Simulation summary

Ba3 O4 (I4/mmm)
functional: r2SCAN
density: 5.84 g cm⁻³
energy above the lowest-energy combination of other phases: 6 meV/atom
energy of cohesion: 4.96 eV per atom

Ca3Au8Sn (R3m)
functional: r2SCAN
ω_p: 3.04 eV
Fermi-surface rms average of v_F: 5.32 ×10⁵ m/s
resistivity–mean free path product (ρλ): 29.7 ×10⁻¹⁶ Ω m²
lowest free-carrier plasma energy: 2.93 eV
highest plasma frequency ω_p in any direction: 3.25 eV
ρλ product along the best axis: 25.9 ×10⁻¹⁶ Ω m²

C8H5N4NaO4 (P-1), holes
functional: HSE06+SOC
remark: The holes are so heavy that they may hop rather than move in bands, which the calculation assumes
thermopower at 600 K for a doping level of 1e+18 cm⁻³: 798 μV K⁻¹
thermopower at 600 K for a doping level of 1e+19 cm⁻³: 600 μV K⁻¹
thermopower at 600 K for a doping level of 1e+20 cm⁻³: 401 μV K⁻¹
thermopower at 600 K for a doping level of 1e+21 cm⁻³: 195 μV K⁻¹

ordered BaYAgSTe1.5Se0.5 (Cm)
functional: r2SCAN
ΔH_f: -1.69 eV per atom

Ag1 Pu2 S4 (Fd-3m)
functional: r2SCAN+rVV10
energy above the ground-state hull: 71 meV/atom
energy of cohesion: 4.78 eV per atom
density: 6.66 g cm⁻³
SOC-corrected formation energy: -1.523 eV per atom

orthorhombic ScGe2(010)/trigonal CaMg2N2(10-11) stack, fit 3
functional: r2SCAN+rVV10
shortest interatomic distance across the interface: 1.86 Å
interfacial dipole shift: 2.07 eV

Au2 Cd1 Ge1 Te4 (I-42m), on the lattice of Au2CdSiTe4
functional: PBEsol
minimum optical phonon frequency ω_min at the Γ point (imaginary modes negative): 11.11 cm-1

Ge1 O6 Pd1 Rh1 (P42nm)
functional: r2SCAN
energy separation between the spin-up and spin-down valence band maxima: 0.15 eV
opposite-spin conduction band edge above the CBM: 0.22 eV

Sb1 Si1 Ti1 (P4/nmm), (100) facet, 7.2 Å film
functional: r2SCAN
⟨d_NN⟩: 2.622 Å
slab thickness between the outermost nuclei: 5.701 Å
shortest interatomic distance d_min: 2.454 Å

RbKIn2Te4 (I422)
functional: r2SCAN+rVV10
ab-plane hole mass: 0.64 m0
hole eff. mass (c direction): 1.1 m0

Ca1 Mg6 O12 V5 (Cm)
functional: r2SCAN+U
density: 4.39 g cm⁻³
energy above the lowest-energy combination of other phases: 35 meV/atom

Ca3 Co4 Ge4 (I-43m)
functional: r2SCAN
cell volume per atom: 17.5 Å³ per atom

CuZn2AlTe4 (I-42m)
functional: HSE06+D3
cell volume per atom: 26.9 Å³ per atom

In1 Nb2 Ta1 (P4/mmm)
functional: r2SCAN
ΔH_f: -0.04 eV per atom

Ba5 Nb2 O11 (C2/c)
functional: r2SCAN+rVV10
magnetic moment: 0.00 Bohr magnetons per atom

In1 Pd2 Zr3 (P4/mmm), (110) facet, 6.6 Å film
functional: r2SCAN+rVV10
E_surf: 1.62 J/m2

LaMgPt2 (R-3m)
functional: r2SCAN
electric field gradient (EFG) V_zz at lanthanum nuclei: -6.27 ×10²¹ V/m²
EFG asymmetry parameter η at the La site: 0.00
La quadrupolar coupling constant C_Q (absolute value): 31.2 MHz
highest NQR transition frequency for La: 6.69 MHz
electric field gradient (EFG) V_zz at magnesium nuclei: 2.53 ×10²¹ V/m²
EFG asymmetry parameter η at the Mg site: 0.00

scheelite-type YVO4 (I41/a)
functional: r2SCAN
energy above the ground-state hull: 24 meV/atom
energy of cohesion: 6.63 eV per atom
density: 4.78 g cm⁻³
expt.: YVO4 (I41/amd): density = 4.22 g/cm³ (298 K)

As1 F2 O1 Sb1 Sr2 Ti2 (I4mm)
functional: r2SCAN
K/μ: 1.68
longitudinal acoustic velocity: 5.15 km s⁻¹
shear sound velocity: 2.97 km s⁻¹
average sound speed v_avg: 3.29 km s⁻¹
characteristic Debye temperature Θ: 369 K
minimum phonon thermal conductivity: 0.87 W m-1 K-1

C1 O2 Ti6 (P-31m)
functional: r2SCAN
cell volume per atom: 12.4 Å³ per atom

YMg3Ag2 (P63/mmc)
functional: r2SCAN
unscreened Drude plasma energy: 4.43 eV
lowest bare plasma energy over all polarisations: 4.21 eV
lowest plasmon excitation energy: 11.25 eV
localised surface plasmon Q factor (−ε_1/ε_2) for 633 nm light: 0.89
solar absorptance of an opaque sample: 31 %
daylight transmission at 10 nm thickness: 34 %

Pd9 Sn1 Ti2 (P4/mmm)
functional: r2SCAN
absorptive part of the interband relative permittivity at 0.5 eV: 15
absorptive part of the interband relative permittivity at 0.75 eV: 57
absorptive part of the interband relative permittivity at 1 eV: 41
absorptive part of the interband relative permittivity at 1.25 eV: 46
absorptive part of the interband relative permittivity at 1.5 eV: 50
absorptive part of the interband relative permittivity at 2 eV: 42

Ag3 Cl8 Na4 (C2/m)
functional: r2SCAN
remark: has imaginary modes; without LO-TO splitting
highest-frequency Γ mode without LO–TO splitting: 258 cm-1

iron digermanide (FeGe2) (I4/mcm), Co on the Ge site, 1 in 16
functional: r2SCAN
density of states N(E) averaged over approximately E_F ± 0.4 eV: 0.432 states/eV per atom
spin polarisation in the vicinity of the Fermi level: -17.79 %
M_tot per cell: 15.95 Bohr magnetons
maximum local spin moment: 2.103 Bohr magnetons